[r2SCAN+rVV10] CsAgRuCl6 in C2: maximum spin moment within an atomic sphere = 1.24 Bohr magnetons
[r2SCAN+U] F7Fr3Ni2 in I4/mmm, no. 139: maximum spin moment within an atomic sphere = 1.73 Bohr magnetons
[r2SCAN+U] NaVO(PO4) in P21/c: maximum spin moment within an atomic sphere = 0.74 Bohr magnetons, E(best non-AM order) − E(best AM order) = -4.0 meV per magnetic atom
[r2SCAN+U] Ag3CaFe4O12 in Im-3, no. 204: maximum spin moment within an atomic sphere = 3.84 Bohr magnetons, average spin splitting within 1 eV below the valence band maximum = 0.024 eV, avg. spin splitting (CBM to CBM + 1 eV) = 0.055 eV, maximal spin polarization P of the charge current = 5 %, E(best non-AM order) − E(best AM order) = -3.8 meV per magnetic atom
[r2SCAN] NbPd12Ti3 in P4/mmm, no. 123: maximum spin moment within an atomic sphere = 0.38 Bohr magnetons
[r2SCAN] BFe2Si2Y2 in C2/m, no. 12: maximum spin moment within an atomic sphere = 1.15 Bohr magnetons
[r2SCAN] Fe2IrZr6 in Immm, no. 71: maximum spin moment within an atomic sphere = 1.47 Bohr magnetons
[r2SCAN+U] CaGa2MoO6 in C2/c, no. 15: maximum spin moment within an atomic sphere = 1.10 Bohr magnetons